Computed values

At the DFT-HSE06 level, ZrAuGa (space group F-43m, cubic) shows a calculated Eg^dir of 1.01 eV.
According to DFT-HSE06, silver indium molybdate (space group C2, monoclinic) has a calculated Eg^dir of 0.22 eV.
According to DFT-r2SCAN, YAg(CO3)2 (space group C2/c) has a calculated Eg^dir of 3.64 eV.
According to DFT-HSE06, PuTiI4 (space group C2/m, monoclinic) has a calculated Eg^dir of 0.68 eV.
According to DFT-HSE06, Li(N2H4)(BH4) (space group Cc, monoclinic) has a calculated Eg^dir of 7.64 eV and a calculated Eg (with SOC) of 7.62 eV.
At the DFT-r2SCAN level, pentalithium gallate (space group Pmmn, orthorhombic) shows a calculated Eg^dir of 4.70 eV.
At the DFT-HSE06 level, Cs3Pr2PmS6 (space group C2/m, monoclinic) (remark: 4f levels left out) shows a calculated Eg^dir of 3.25 eV.
At the DFT-HSE06 level, Zn21S20 (space group Cm, monoclinic) shows a calculated Eg^dir of 3.26 eV.